Simulation summary

compound & space group & method & √⟨u²⟩ per Cartesian component for La at 0 K [angstrom] & √⟨u²⟩ per Cartesian component for Ru at 0 K [angstrom] & √⟨u²⟩ per Cartesian component for Ge at 0 K [angstrom] \\
\hline
LaRu$_2$Ge$_2$ & I4/mmm, no. 139 & r2SCAN & 0.037 & 0.034 & 0.037 \\